DFT results

formula	space group	functional	remark	total spin moment per formula unit [μB]
YPd3Be2	P6/mmm	r2SCAN	-	0.00
FePtNi	I4mm	HSE06	doubtful: it relaxed to a cell whose proportions differ from the given one's by over 8%; another spin order may be lower	4.67
LiAl7Si2N10	Pca21	r2SCAN	-	0.00
Zr3GeO8	I-42m	r2SCAN	-	0.00
Y2Ti2GeSi	P4mm	r2SCAN	-	0.00
RbBaMoF6	P-31c	r²SCAN+U	-	3.00
Sc6HfZr3	P21/m	r2SCAN	-	1.87
Hf3Ni4As4	Immm	r2SCAN	-	0.00